Simulation summary

Formula  Symmetry  Case  Method  Result
monoclinic NaSbI4  C2/m  (100) slab  r2SCAN+rVV10  surface ionization potential 6.46 eV
tetragonal BaY2PdO5  P4/mbm  temp. 300 K  r²SCAN  κ_lat 3.2 W/(m·K); isotopically pure lattice thermal conductivity 3.2 W/(m·K); phonon thermal conductivity for a grain size of 100 nm 2.7 W/(m·K); phonon thermal diffusivity 1.3 mm²/s; heat capacity at constant volume (C_v) 2.49 MJ/(m³ K); heat-capacity-weighted anharmonic linewidth-to-frequency ratio in percent 3.2
CaIr2P2  P3221  -  GW (G0W0@r2SCAN)  theoretical E_g 0.57 eV
hexagonal FeInO3  -  -  r2SCAN+U  largest local spin moment inside an integration sphere 3.84 μB
Mg3NbIr4  I4/mmm  -  LDA  DOS within ~0.4 eV of E_F 0.269 states/eV per atom
rhombohedral V7Rh6  R-3m  -  r²SCAN  total magnetic moment per atom 0.00 Bohr magnetons per atom
monoclinic Pb2Np3S8  C2/m  -  r2SCAN+rVV10  m_e* 14.00 m_e
Na2SrPuBr8  P2/m  -  r2SCAN+U  size of the spin moment per plutonium atom with spin-orbit interaction included 3.85 μB; total spin magnetic moment with spin-orbit coupling 3.88 μB per formula unit
C3S8  P-1  -  r2SCAN+rVV10 shifted to the HSE06 gap  theoretical absorption threshold measured from the band-gap energy 0.44 eV; optical absorption edge at 10 μm⁻¹ (direct transitions only) 2.98 eV; α at 589 nm (direct transitions only) 0.00 per μm; limiting efficiency of a 0.5-micrometre-thick solar cell based on the direct absorption spectrum 8.6 %
triclinic C40H24N2Ni2O10  P-1  -  r2SCAN+rVV10  ΔE_f -0.23 eV atom⁻¹
LaPdCuSb2  P4/nmm  -  r²SCAN  EFG tensor eigenvalue V_zz for La 0.53 ×10²¹ V/m²; quadrupole asymmetry parameter for lanthanum 0.00; modulus of the lanthanum nuclear quadrupole coupling e²Qq/h 2.62 MHz; highest ν_NQR(La) 0.562 MHz; EFG tensor eigenvalue V_zz for Cu -1.20 ×10²¹ V/m²; quadrupole asymmetry parameter for copper 0.00
orthorhombic TmAgSe2  P212121  native selenium interstitial (Se_i)  r2SCAN with HSE06 band edges  emission linewidth at 300 K for hole capture by the -2 charge state 0.43 eV
orthorhombic Hg3S2  Fdd2  -  r2SCAN+rVV10  hole effective mass along c 0.48 m_e; hole effective mass along the b axis 0.62 m_e; hole mass along the a-axis 1.7 m_e
monoclinic PtCu6Ga2  C2/c  -  r²SCAN  Pt 5d electron count per atom (filled states) 9.1; E_F-referenced center of mass of the occupied Pt 5d partial DOS -3.87 eV; Cu 3d electron count per atom (filled states) 9.8; E_F-referenced center of mass of the occupied Cu 3d partial DOS -3.08 eV; Ga 4s electron count per atom (filled states) 1.3; E_F-referenced center of mass of the occupied Ga 4s partial DOS -7.19 eV
monoclinic TaGa2F8  C2/m  -  rVV10  minimum optical phonon frequency ω_min at the Γ point (imaginary modes negative) -80.44 cm-1
rhombohedral Sr3ScCrO6  R-3c  (11-20) slab, top layer 2 Sr, then 2 O  r2SCAN+U  surface energy σ 1.10 J/m²